First-principles data

Q: What does r2SCAN+rVV10 give for NbMo<sub>3</sub>Co<sub>3</sub> in P-6m2, No. 187?
A: The volume of the unit cell (Z = 1) is 95.34 Å³.

Q: What does DFT (r2SCAN) give for LaPt3 in Pm-3m?
A: The volume of the unit cell is 74.84 Å³, the number of formula units Z is 1 and the volume per atom is 18.71 Å³.

Task: estimate the DFT (r2SCAN) result for V<sub>16</sub>PSe<sub>15</sub> in Cm, No. 8.
Answer: volume of the unit cell 1163 Å³ and number of formula units Z 2

Task: estimate the DFT (r2SCAN) result for TiNi3Si2 in P6/mmm.
Answer: volume of the unit cell 73.68 Å³ and number of atoms in the cell 6

Q: What does r2SCAN+U give for MgMn<sub>5</sub>O<sub>7</sub>F in R3m, No. 160?
A: The volume of the unit cell (hexagonal axes, 42 atoms) is 480.5 Å³.

Task: estimate the N12 result for Sc<sub>2</sub>ZrZnN in P4/mmm, No. 123.
Answer: volume of the unit cell 82.95 Å³ and number of formula units Z 1

Q: What does HSE12 give for Ti<sub>3</sub>Rh<sub>6</sub>Sn<sub>2</sub>Ge in Immm, No. 71?
A: The volume of the unit cell (Z = 2) is 354.6 Å³.

Q: What does DFT-PBEsol give for ScGaO<sub>3</sub> in C2/m, No. 12?
A: The volume of the unit cell is 238.2 Å³ and the number of atoms in the cell is 20.

Q: What does DFT-PBE give for LiTaCoGa in F-43m, No. 216?
A: The volume of the unit cell is 207.8 Å³ and the number of formula units Z is 4.

Q: What does r2SCAN+rVV10 give for Na<sub>3</sub>InBr<sub>6</sub> in P-31c, No. 163?
A: The volume of the unit cell is 586.8 Å³ and the number of atoms in the cell is 20.

Q: What does PET-OMAD-S (machine-learned potential) give for HgSnSTe in P2/m, No. 10?
A: The volume of the unit cell (Z = 2) is 200.7 Å³.

Task: estimate the MACE-MPA-0 (machine-learned potential) result for Mg2As2S4BrCl in Cm.
Answer: volume of the unit cell (20 atoms) 454.7 Å³

Task: estimate the DFT (r2SCAN) result for LaAgMgSe3 in Pc.
Answer: volume of the unit cell 1827 Å³ and number of atoms in the cell 72

Task: estimate the PET-OMat-S+D3(BJ) (machine-learned potential) result for C<sub>2</sub>H<sub>5</sub>O<sub>3</sub>Re in P2<sub>1</sub>/c, No. 14.
Answer: volume of the unit cell 482.4 Å³ and number of formula units Z 4

Q: What does vdW-DF-cx give for GeSiBr in P-3m1, No. 164?
A: The volume of the unit cell (Z = 2) is 155.3 Å³.

Task: estimate the r2SCAN+U result for Ca<sub>2</sub>MnCr<sub>2</sub>VO<sub>8</sub> in Pc, No. 7.
Answer: volume of the unit cell 292.6 Å³ and number of formula units Z 2